Calculated properties

We ran r2SCAN on NbPd₂Ge₃ (space group Pmc2₁) and found that its intensity reflection coefficient at 450 nm is 49 %, its intensity reflection coefficient at 550 nm is 50 %, its intensity reflection coefficient at 633 nm is 52 % and its intensity reflection coefficient at 650 nm is 52 %.

When Ta3CoN (space group P-1) is calculated with r2SCAN, the total magnetic moment per atom is 0.00 μB per atom.

We ran HSE06 on the Vac(V) defect in zircon-type ScVO₄ (remark: further charges may be stable) and found that its E_ZPL (electron capture, initial charge +2) is 2.60 eV, its d_FC (electron capture, initial charge state +2) is 1.67 eV, its ⟨ħω⟩ (e⁻ capture, initial q = +2) is 74 meV, its lower bound on the Huang–Rhys factor S for electron capture in charge state +2 is 22.5, its classical barrier for nonradiative electron capture in the +2 charge state is 0.13 eV and its E_em (radiative e⁻ capture, initial charge +2) is 0.92 eV.

We ran r2SCAN+rVV10 on Ba₃GdInS₆ (space group R3̄c) and found that its r.m.s. amplitude of thermal vibration of Ba along the c-axis at T = 298 K is 0.099 Å, its u_rms,⊥c(Ba, 298 K) is 0.097 Å, its r.m.s. amplitude of thermal vibration of Gd along the c-axis at T = 298 K is 0.079 Å, its u_rms,⊥c(Gd, 298 K) is 0.091 Å, its r.m.s. amplitude of thermal vibration of In along the c-axis at T = 298 K is 0.079 Å and its u_rms,⊥c(In, 298 K) is 0.091 Å.

When KTh2(PO4)3 (space group C2/c) is calculated with r2SCAN (remark: has imaginary modes), the optical dielectric constant is 3.11, the optical index n is 1.76, the birefringence Δn is 0.050, the reflectivity below the band gap is 0.076, the electronic dipole polarizability is 23.9 Å³ per formula unit and the highest polar LO phonon frequency is 1192 cm^-1.

We ran r2SCAN+rVV10 on Rb₂MgSnS₄ (space group I4̄) and found that its energy above the ground-state hull is 24 meV per atom, its E_coh per atom is 3.65 eV per atom, its crystallographic density D_x is 3.18 g/cm3 and its DFT+SOC formation energy is -1.238 eV per atom.

We ran r2SCAN on HfTi₂Ru₃ (space group P4/mmm) and found that its modulus of elasticity in shear is 111 GPa, its elastic modulus (E) is 285 GPa, its Poisson's ratio is 0.29, its crystallographic density D_x is 10.5 g/cm3, its B is 221 GPa and its universal anisotropy index (5G_V/G_R + K_V/K_R − 6) is 0.42.

When Ba₅Ga₆O₁₄ (space group Cmc2₁) is calculated with r2SCAN, the refractive index for light polarized along the a axis is 1.860, the refractive index for light polarized along the b axis is 1.842 and the refractive index for polarisation parallel to the c-axis is 1.845.

When Ba₂Pd₂Ga₃ (space group C2/m) is calculated with r2SCAN, the Ba-5d N(E_F) per eV per Ba atom is 0.49, the Pd-4d N(E_F) per eV per Pd atom is 0.22, the Ga-4s N(E_F) per eV per Ga atom is 0.039 and the Ga-4p N(E_F) per eV per Ga atom is 0.55.

When an isolated sheet of Hf₄ZrS₄Se₆ (space group Cm) (1L nanosheet) is calculated with PET-OMat-S+D3(BJ) (machine-learned potential), the cleavage energy E_cl is 0.41 J/m^2.

When Cu3TaTe4 (space group P-43m) is calculated with r2SCAN+SOC, the spin-orbit split-off energy is 0.26 eV, the spin-splitting energy ΔE (VB) is 1 meV, the spin-orbit-induced spin splitting in the conduction band is 50 meV and the k-linear conduction-band spin-splitting coefficient is 0.50 eV Å.

When CdGa₂GeAs₄ (102) (space group I4̄2m) is calculated with r2SCAN+rVV10, the E_surf is 0.77 J/m^2.